{"compound": "Ba6Au2NS", "space_group": "P21/c", "method": "r2SCAN+rVV10", "plasma frequency ωp [eV]": 1.63, "root-mean-square Fermi velocity [×10⁵ m/s]": 2.22, "bulk resistivity × electron mean free path [×10⁻¹⁶ Ω m²]": 44.4, "minimum plasma energy ħω_p [eV]": 1.52, "maximum plasma frequency [eV]": 1.81, "ρλ along the most favorable axis [×10⁻¹⁶ Ω m²]": 36.5}
{"compound": "strontium manganese arsenide Sr4MnAs4", "space_group": "#137", "method": "r2SCAN+rVV10", "plasma frequency ωp [eV]": 1.25, "root-mean-square Fermi velocity [×10⁵ m/s]": 2.69, "bulk resistivity × electron mean free path [×10⁻¹⁶ Ω m²]": 90.4, "minimum plasma energy ħω_p [eV]": 0.80, "maximum plasma frequency [eV]": 1.42, "ρλ along the most favorable axis [×10⁻¹⁶ Ω m²]": 71.5}
{"compound": "CaLa4Al2 intermetallic", "space_group": "#166", "method": "DFT-r2SCAN", "plasma frequency ωp [eV]": 2.53, "root-mean-square Fermi velocity [×10⁵ m/s]": 3.31, "bulk resistivity × electron mean free path [×10⁻¹⁶ Ω m²]": 26.3, "minimum plasma energy ħω_p [eV]": 2.34, "maximum plasma frequency [eV]": 2.63, "ρλ along the most favorable axis [×10⁻¹⁶ Ω m²]": 25.0}
{"compound": "YbNi4Tl intermetallic", "space_group": "#216", "method": "DFT-r2SCAN", "plasma frequency ωp [eV]": 3.10, "root-mean-square Fermi velocity [×10⁵ m/s]": 2.65, "bulk resistivity × electron mean free path [×10⁻¹⁶ Ω m²]": 14.1, "charge-current spin polarization Pj [%]": -13}
{"compound": "Nb4Fe5Zn intermetallic", "space_group": "#123", "method": "DFT-r2SCAN", "plasma frequency ωp [eV]": 2.60, "root-mean-square Fermi velocity [×10⁵ m/s]": 2.77, "bulk resistivity × electron mean free path [×10⁻¹⁶ Ω m²]": 22.7, "minimum plasma energy ħω_p [eV]": 1.17, "maximum plasma frequency [eV]": 3.07, "ρλ along the most favorable axis [×10⁻¹⁶ Ω m²]": 16.3}
{"compound": "Mg4Ga3 intermetallic", "space_group": "#147", "method": "DFT-r2SCAN", "plasma frequency ωp [eV]": 5.04, "root-mean-square Fermi velocity [×10⁵ m/s]": 8.15, "bulk resistivity × electron mean free path [×10⁻¹⁶ Ω m²]": 17.5, "minimum plasma energy ħω_p [eV]": 3.60, "maximum plasma frequency [eV]": 7.09, "ρλ along the most favorable axis [×10⁻¹⁶ Ω m²]": 10.3}
{"compound": "Y4Mg3Ir2", "space_group": "P2/m", "method": "DFT-r2SCAN", "plasma frequency ωp [eV]": 3.18, "root-mean-square Fermi velocity [×10⁵ m/s]": 3.70, "bulk resistivity × electron mean free path [×10⁻¹⁶ Ω m²]": 19.0, "minimum plasma energy ħω_p [eV]": 3.01, "maximum plasma frequency [eV]": 3.44, "ρλ along the most favorable axis [×10⁻¹⁶ Ω m²]": 17.3}
{"compound": "ScZr5Al3 intermetallic", "space_group": "#193", "method": "DFT-r2SCAN", "plasma frequency ωp [eV]": 3.14, "root-mean-square Fermi velocity [×10⁵ m/s]": 3.32, "bulk resistivity × electron mean free path [×10⁻¹⁶ Ω m²]": 17.4, "minimum plasma energy ħω_p [eV]": 2.48, "maximum plasma frequency [eV]": 4.16, "ρλ along the most favorable axis [×10⁻¹⁶ Ω m²]": 10.1}